First-principles data

Q: What does PBE give for Na4PtCrSe4 in P21?
A: The total spin moment is 0.00 μB per formula unit.

Q: What does r²SCAN give for LiGdCu2As2 in P-3m1, #164?
A: The magnetic moment per formula unit is 7.00 μB.

Task: estimate the r²SCAN+rVV10 result for Na4Li3Ba8AgTe8F8 in P-42m, #111.
Answer: magnetic moment per formula unit 0.00 μB

Q: What does r²SCAN+rVV10 give for Sn3Se4S in C2/m, #12?
A: The total magnetic moment is 0.00 μB/formula unit.